Simulation summary

| crystal | symmetry | system | method | remark | result |
|---|---|---|---|---|---|
| Cs<sub>2</sub>LiInCl<sub>6</sub> | No. 164 | - | HSE06+BSE | - | E<sub>b</sub>^exc of the direct-exciton ground state 1.363 eV; energy of the lowest optically active exciton 4.148 eV; refractive index at λ = 589 nm from the Bethe–Salpeter equation 1.813 |
| ordered Rb<sub>0.5</sub>K<sub>0.5</sub>EuBi | No. 99 | - | r2SCAN+rVV10 | - | absolute difference between majority- and minority-spin VBM energies 0.91 eV; E<sub>CBM</sub>(opposite spin) − E<sub>CBM</sub> 0.06 eV |
| LaIrGeN | No. 129 | - | r²SCAN | - | intensity reflection coefficient at 450 nm 36 %; intensity reflection coefficient at 550 nm 32 %; intensity reflection coefficient at 633 nm 31 %; intensity reflection coefficient at 650 nm 31 % |
| Dy<sub>2</sub>ZnS<sub>4</sub> | No. 62 | v<sub>Zn</sub> | r2SCAN with HSE06 band edges | 4f levels left out | trap level E<sub>t</sub> − E<sub>v</sub> (-/2-) 1.05 eV; trap depth E<sub>c</sub> − E<sub>t</sub> (-/2-) 2.27 eV |
| BABF | No. 190 | calculated at 600 K | r²SCAN | - | phononic part of the thermal conductivity for heat flow along the crystallographic a axis 1.9 W m⁻¹ K⁻¹; LTC along the b-axis 1.9 W m⁻¹ K⁻¹; κ<sub>ph</sub> ∥ c 1.5 W m⁻¹ K⁻¹ |
| terbium chromate(V) | No. 98 | - | r2SCAN+U and HSE06 | signs depend on the cell's orientation | piezoelectric stress constant (e<sub>14</sub>) -0.14 C/m2 |
| monoclinic Ga<sub>2</sub>O<sub>3</sub>(100) contacted by HfTe<sub>3</sub>(001) | - | - | r2SCAN+rVV10 with HSE06 band edges | this method failed a lab check: a barrier's change between two metals on one substrate | φ<sub>Bn</sub> 1.12 eV; φ<sub>Bp</sub> 3.04 eV |
| Hf<sub>6</sub>GeBi<sub>2</sub> | No. 189 | - | r²SCAN | - | bulk modulus K 120 GPa |